a-SiN1.333, F_i center, mean over sites, Fermi level at the valence band's top, against F2 molecules
functional: HSE06
remark: this method failed its lab check in oxides; a learned potential made the glass; the carrier often lies away from the defect
defect formation energy E_f in the 0 charge state: -1.29 eV

a-La2O3, Ba_La center, mean over sites, Fermi level at the valence band's top, against bcc Ba and double hcp La
functional: r²SCAN
remark: the same calculation in HSE06 failed its lab check; a learned potential made the glass
defect formation energy E_f in the 0 charge state: 4.01 eV
defect formation energy E_f in the -1 charge state: 4.29 eV

a-Hf2Si2N2O5, Hf_Si center, mean over sites, Fermi level at the valence band's top, against hcp Hf and Si
functional: r²SCAN
remark: the same calculation in HSE06 failed its lab check in oxides; a learned potential made the glass
defect formation energy E_f in the +1 charge state: -0.82 eV
defect formation energy E_f in the 0 charge state: -0.69 eV
defect formation energy E_f in the -1 charge state: 2.44 eV

a-ZnSnO3, F_O center, mean over sites, Fermi level at the valence band's top, against F2 molecules and O2 molecules
functional: r²SCAN
remark: the same calculation in HSE06 failed its lab check; a learned potential made the glass
defect formation energy E_f in the +1 charge state: -2.32 eV

a-Al2HfO5, Ca_Hf center, mean over sites, Fermi level at the valence band's top, against fcc Ca and hcp Hf
functional: r²SCAN
remark: the same calculation in HSE06 failed its lab check; a learned potential made the glass
defect formation energy E_f in the 0 charge state: 5.59 eV
defect formation energy E_f in the -1 charge state: 6.34 eV
defect formation energy E_f in the -2 charge state: 7.04 eV

a-AlN, H_i center, mean over sites, Fermi level at the valence band's top, against H2 molecules
functional: r²SCAN
remark: the same calculation in HSE06 failed its lab check in oxides; a learned potential made the glass
defect formation energy E_f in the +1 charge state: -1.85 eV
defect formation energy E_f in the 0 charge state: 0.41 eV
defect formation energy E_f in the -1 charge state: 2.18 eV

amorphous Zr2Al2O7, Cl on O's site, mean over sites, Fermi level at the valence band's top, against Cl2 molecules and O2 molecules
functional: r²SCAN
remark: the same calculation in HSE06 failed its lab check; a learned potential made the glass
defect formation energy E_f in the +1 charge state: 0.95 eV
defect formation energy E_f in the 0 charge state: 4.49 eV
defect formation energy E_f in the -1 charge state: 8.11 eV

a-Y2O3, Sr_Y center, mean over sites, Fermi level at the valence band's top, against fcc Sr and hcp Y
functional: r²SCAN
remark: the same calculation in HSE06 failed its lab check; a learned potential made the glass
defect formation energy E_f in the 0 charge state: 4.17 eV
defect formation energy E_f in the -1 charge state: 4.56 eV